## MnO8Sc2Te (space group Cmmm)
r2SCAN+U and HSE06 results
strongest infrared line: 509 cm-1
strongest infrared line's intensity: 3379 km/mol
total infrared intensity: 14250 km/mol
highest polar longitudinal frequency: 871 cm-1

## Ca4N4Si (space group P21/c)
DFT (r2SCAN) results
strongest infrared line: 621 cm-1
strongest infrared line's intensity: 952 km/mol
total infrared intensity: 9471 km/mol
highest polar longitudinal frequency: 808 cm-1

## O9Ti2V4 (space group P-3c1)
r2SCAN+U and HSE06 results
strongest infrared line: 439 cm-1
strongest infrared line's intensity: 8809 km/mol
total infrared intensity: 22354 km/mol
highest polar longitudinal frequency: 726 cm-1

## manganese(II) metaphosphate (space group C2/c)
r2SCAN+U and HSE06 results
strongest infrared line: 875 cm-1
strongest infrared line's intensity: 1501 km/mol
total infrared intensity: 6751 km/mol
highest polar longitudinal frequency: 1336 cm-1

## Cu3F7Na (space group C2/c)
r2SCAN and HSE06 results
strongest infrared line: 466 cm-1
strongest infrared line's intensity: 428 km/mol
total infrared intensity: 2125 km/mol
highest polar longitudinal frequency: 618 cm-1

## AuCuF5 (space group P-1)
r2SCAN and HSE06 results
strongest infrared line: 566 cm-1
strongest infrared line's intensity: 474 km/mol
total infrared intensity: 1483 km/mol
highest polar longitudinal frequency: 667 cm-1

## SLAO (space group I4mm)
DFT (r2SCAN) results
strongest infrared line: 442 cm-1
strongest infrared line's intensity: 1676 km/mol
total infrared intensity: 5807 km/mol
highest polar longitudinal frequency: 714 cm-1

## zinc(II) oxide (space group R3m)
DFT (r2SCAN) results
strongest infrared line: 394 cm-1
strongest infrared line's intensity: 665 km/mol
total infrared intensity: 1012 km/mol
highest polar longitudinal frequency: 563 cm-1
measured: ZnO (P63mc): zone-centre LO phonon 72 meV (approximate)

## CuNaO (space group I4/mmm)
DFT (r2SCAN) results
strongest infrared line: 605 cm-1
strongest infrared line's intensity: 383 km/mol
total infrared intensity: 616 km/mol
highest polar longitudinal frequency: 645 cm-1

## CaF6MgNi (space group P-31c)
r2SCAN+U and HSE06 results
strongest infrared line: 397 cm-1
strongest infrared line's intensity: 974 km/mol
total infrared intensity: 2225 km/mol
highest polar longitudinal frequency: 561 cm-1

## half-Heusler PtSbSc (space group F-43m)
DFT (r2SCAN) results
strongest infrared line: 228 cm-1
strongest infrared line's intensity: 221 km/mol
total infrared intensity: 362 km/mol
highest polar longitudinal frequency: 236 cm-1

## Sr2Cu(OH)6 (space group P21/c)
r2SCAN and HSE06 results
strongest infrared line: 3478 cm-1
strongest infrared line's intensity: 2105 km/mol
total infrared intensity: 9524 km/mol
highest polar longitudinal frequency: 3697 cm-1

## HfRhBi (space group F-43m)
DFT (r2SCAN) results
strongest infrared line: 185 cm-1
strongest infrared line's intensity: 756 km/mol
total infrared intensity: 802 km/mol
highest polar longitudinal frequency: 213 cm-1

## strontium lutetium oxide (space group Fd-3m)
DFT (r2SCAN) results
strongest infrared line: 270 cm-1
strongest infrared line's intensity: 3272 km/mol
total infrared intensity: 4852 km/mol
highest polar longitudinal frequency: 557 cm-1

## Sr4BiPO (space group I4mm)
r2SCAN+rVV10 and r2SCAN results
strongest infrared line: 331 cm-1
strongest infrared line's intensity: 1167 km/mol
total infrared intensity: 3642 km/mol
highest polar longitudinal frequency: 366 cm-1

## F6MnNb (space group P-1)
r2SCAN+U and HSE06 results
strongest infrared line: 521 cm-1
strongest infrared line's intensity: 807 km/mol
total infrared intensity: 2976 km/mol
highest polar longitudinal frequency: 664 cm-1